La2Pt2Ga (Cmmm) was studied in r2SCAN meta-GGA, where its minimum platinum–gallium bond distance d$_{min}$ equals 2.63 Å and its minimum lanthanum–platinum bond distance d$_{min}$ equals 2.98 Å.
Within r2SCAN+rVV10, La$_{6}$AuSe$_{5}$ (C2/m) is found to have a calculated band gap in the presence of spin-orbit coupling of 0.00 eV.
HfTaAl$_{2}$ (P4/mmm) was studied in PET-OMat-S (machine-learned potential), where its bulk modulus K equals 132 GPa.
LaScMg6 (P4/mmm) was studied in r2SCAN meta-GGA, where its formation energy from the elements equals -0.07 eV/atom.
Within r2SCAN+rVV10, a C$_{4}$H$_{8}$Li$_{2}$O$_{8}$(1$\bar{1}$1) slab (P$\bar{1}$) (terminated by H (out of C$_{2}$H$_{3}$), with HO, HO, O, C$_{2}$H$_{2}$ (out of C$_{2}$H$_{3}$) and H beneath, from the bulk band edges) is found to have a VBM depth below vacuum of 6.64 eV.
Within DFT (PBEsol), CsNa$_{2}$AgO$_{2}$ (I4/mmm) (remark: without LO-TO splitting) is found to have a maximum zone-center phonon frequency (no LO-TO splitting) of 511 cm^-1.
Within HSE06 hybrid DFT, Na$_{2}$ZnGeTe$_{4}$ (I$\bar{4}$) is found to have a formation energy from the elements of -0.59 eV/atom.
Within r2SCAN meta-GGA, Li$_{4}$Pu$_{3}$HfS$_{8}$ (R$\bar{3}$m) is found to have a magnitude of the Pu spin magnetic moment with spin-orbit coupling of 4.64 Bohr magnetons and a total spin moment M$_{spin}$ with spin–orbit coupling (SOC) of 15.53 μB per formula unit.
Dy(OH)2Cl (P21/m) was studied in r2SCAN+rVV10, where its effective electron mass at 6° to the [101] direction equals 0.72 m_0, its electron mass parallel to the b-axis equals 0.86 m_0 and its effective electron mass at 11° to the [10$\bar{1}$] direction equals 1.7 m_0.
Within PET-MAD-S 1.6 (machine-learned potential), Ta$_{3}$Pt$_{4}$Cu (Pmmm) (cell parameters taken from Ta$_{3}$Ru$_{4}$Cu) is found to have a lowest zone-center optical phonon frequency (negative if imaginary) of -116.1 cm^-1.
Within LAK, Hf4PbGeAs6 (I-42m) is found to have a mean density of states in a window of roughly ±0.4 eV centred on E$_{F}$ of 0.388 states/eV per atom.
Within r2SCAN meta-GGA, LaPN$_{2}$ (C2/c) (at a temperature of 600 K) is found to have a 50% quantile of the κ$_{L}$-weighted phonon frequency distribution for a 100 nm grain size of 65 cm^-1 and a 90% quantile of the κ$_{L}$-weighted phonon frequency distribution for a 100 nm grain size of 229 cm^-1.
Within r2SCANh, K$_{3}$B$_{6}$O$_{10}$Cl (KBOC) (R3m) is found to have a formation energy from the elements of -2.58 eV/atom.
Ag$_{2}$GeO$_{3}$ (silver metagermanate) (Cmc2$_{1}$) was studied in r2SCAN meta-GGA, where its theoretical density equals 6.51 g/cm³ and its energy relative to the most stable decomposition products equals 43 meV per atom.
Co$_{2}$Cu$_{5}$Ni (P2/m) was studied in DFT (PBEsol), where its mixing enthalpy with respect to R$\bar{3}$m CoNi$_{3}$ and R$\bar{3}$m CoCu$_{3}$ equals 19.08 meV per atom, its Poisson's ratio (Hill) equals 0.322, its polycrystalline longitudinal sound velocity equals 5.589 km/s, its transverse wave speed c$_{T}$ in a polycrystalline solid equals 2.861 km/s and its Debye temperature from elastic constants equals 429.9 K.
Within r2SCAN meta-GGA, Mg$_{4}$PdAu$_{3}$ (R$\bar{3}$m) is found to have an elastic stiffness C11 of 161 GPa, an elastic stiffness C12 of 70.6 GPa, an elastic stiffness C13 of 56.4 GPa, an elastic stiffness C33 of 169 GPa, an elastic stiffness C44 of 33.0 GPa and an elastic stiffness C14 of -19.3 GPa.
Within HSE06 hybrid DFT, interstitial H in Bi2Te3 (C2/m) is found to have a donor level (+1/0) above E$_{v}$ of 0.54 eV and a donor level (+1/0) below E$_{c}$ of 0.00 eV.
Gallium on the nitrogen site ($\mathrm{Ga_{N}}$) in ordered Sc$_{0.25}$Ga$_{0.75}$N (Cm) (site 2a: 0.31 0 0.3) was studied in DD-RSH-CAM (remark: further charges may be stable), where its acceptor level (0/−1) above E$_{v}$ equals 2.98 eV, its acceptor level (0/−1) below E$_{c}$ equals 0.76 eV, its double acceptor level (−1/−2) above E$_{v}$ equals 3.41 eV and its double acceptor level (−1/−2) below E$_{c}$ equals 0.34 eV.
Within r2SCAN meta-GGA, Ba$_{2}$Pd$_{5}$Pt$_{5}$ (Pmmm) is found to have a Ba 5d projected DOS at the Fermi level (states/eV per Ba atom) of 0.12, a Pd 4d projected DOS at the Fermi level (states/eV per Pd atom) of 0.61 and a Pt 5d projected DOS at the Fermi level (states/eV per Pt atom) of 0.75.
GdCrO$_{4}$ (gadolinium chromate(V)) (I4$_{1}$22) was studied in r2SCAN+U, where its N$_{v}$ at 300 K equals 6.3e+20 per cm³, its E(VB) − E(VB−1) in the spin channel of the valence-band maximum equals 0.00 eV and its energy separation between the spin-up and spin-down valence-band maxima equals 2.14 eV.
Within r2SCAN meta-GGA, Ni$_{2}$Pt (Immm) is found to have a CIELAB lightness of 87, an a* value of 1, a CIELAB b* of 1 and a C* (CIELAB color) of 1.
Within r2SCAN meta-GGA, BaZn$_{4}$Ge$_{3}$ (P4/mmm) is found to have an average QTAIM charge of Ba of 1.22 e, an average QTAIM charge of Zn of 0.22 e and an average QTAIM charge of Ge of -0.70 e.
Within r2SCAN meta-GGA, Hf$_{3}$Ge$_{2}$ (P4/mbm) (remark: without LO-TO splitting) is found to have a maximum zone-center phonon frequency (no LO-TO splitting) of 240 cm^-1.
Within r2SCAN meta-GGA, α-protactinium metal is found to have a NN Pa–Pa separation of 3.18 Å.
Within TASK, Hf3O2S4 (C2/m) is found to have a TASK-calculated energy separation between the lowest direct gap and the fundamental gap of 0.00 eV.
Y$_{3}$Zn$_{2}$In$_{2}$ (C2/m) was studied in r2SCAN meta-GGA, where its hyperbolic spectral bandwidth Δ(ħω) equals 0.00 eV and its average interband contribution to Im(ε) in the 800–2500 nm range equals 39.
Ag$_{2}$Au$_{2}$In (C2/c) was studied in r2SCAN meta-GGA, where its minimum gold–indium bond distance d$_{min}$ equals 2.89 Å and its minimum silver–gold bond distance d$_{min}$ equals 2.90 Å.
Within DFT (PBEsol), Cs2CuBiCl6 (I4/mmm) (on the lattice of Cs2CuAuCl6) (remark: doubtful) is found to have a nearest-neighbor distance averaged over all atoms of 2.678 Å.
Within DFT-LDA, PbHg$_{3}$STe$_{3}$ (R3m) is found to have a calculated band gap of 0.00 eV.
Within r2SCAN meta-GGA, NbVAu (Cm) is found to have an average QTAIM charge of Nb of 0.69 e, an average QTAIM charge of V of 0.68 e and an average QTAIM charge of Au of -1.38 e.
Ni3Rh3Pt2 (Pmmm) was studied in r2SCAN+SOC, where its magnetocrystalline anisotropy constant equals 4.67 MJ/m³, its magnetic anisotropy energy (MAE) equals 0.51 meV per magnetic atom, its anisotropy field equals 18 T, its magnetic hardness parameter κ equals 3.68, its theoretical maximum energy product equals 86 kJ/m³ and its spin contribution to the magnetization equals 0.66 T.
Within HSE06 hybrid DFT, a substitutional gallium impurity at the silicon site ($\mathrm{Ga_{Si}}$) in a-Si$_{4}$N$_{2}$O$_{5}$ (remark: this method missed its lab check in oxides; a learned potential made the glass; HSE06 spreads holes too much in silica; only 3 of 6 sites gave a value) is found to have a site-to-site standard deviation of the vertical transition level (-2 → -1) relative to the valence band maximum of 0.09 eV.